Simulation summary

With PBE+D3(BJ), we obtain for 3R-MoS2 in R3m a volume of the unit cell (hexagonal axes) of 154.4 Å³, a number of atoms in the cell of 9 and a volume per atom of 17.16 Å³. With PBEsol, we obtain for Cu2ScAlSe4 in I-42m, no. 121 a unit cell volume (Z = 2) of 357.5 Å³. With rigid-ion Morse (force field), we obtain for CaSc2ZrO6 in P21/c a cell volume V of 255.5 Å³ and a number of atoms in the cell of 20. With r²SCAN, we obtain for SrCoAl4 in Pmma, no. 51 a unit cell volume (12 atoms) of 225.4 Å³ and a volume per atom of 18.78 Å³. With Stillinger-Weber (force field), we obtain for Zn2Hg3S2Te3 in Cm, no. 8 a cell volume (20 atoms) of 552.3 Å³. With HSE06, we obtain for SbTaO4 in I4_1/a, no. 88 a unit cell volume of 304.2 Å³, a number of formula units Z of 4 and a volume per atom of 12.67 Å³. With r2SCAN+U, we obtain for Ca2MnO3 in C2/c a unit cell volume of 307.4 Å³ and a number of atoms in the cell of 24. Calculations on Zn2AuAlS4 in C2, no. 5 with r²SCAN yield a volume of the unit cell (Z = 2) of 324.0 Å³ and a volume per atom of 20.25 Å³. With PBE, we obtain for L12 Fe3Ga a volume of the conventional unit cell of 49.15 Å³ and a number of atoms in the cell of 4. Calculations on CrRh2Pt in P4/mmm with r²SCAN yield a unit-cell volume (4 atoms) of 55.96 Å³. With PBEsol, we obtain for Li3MoSe3F3 in R3, no. 146 a unit cell volume (hexagonal axes) of 488.5 Å³ and a number of formula units Z of 3. With r2SCAN+rVV10, we obtain for MnGaSe3 in C2/m, no. 12 a conventional cell volume (Z = 4) of 479.4 Å³. Calculations on Li3Lu3Zn2Ag in P-62m, no. 189 with HSE06 yield a unit-cell volume (9 atoms) of 189.8 Å³ and a volume per atom of 21.09 Å³. With HSE06, we obtain for PbSe2 in Pnnm, no. 58 a cell volume V (Z = 2) of 192.9 Å³. With PBEsol, we obtain for InB4P4Sb in I-4 a unit cell volume (20 atoms) of 296.0 Å³ and a volume per atom of 14.80 Å³. Calculations on GeSi3 in R3m, no. 160 with PET-OMAD-S (machine-learned potential) yield a unit-cell volume (hexagonal axes) of 494.4 Å³ and a number of atoms in the cell of 24.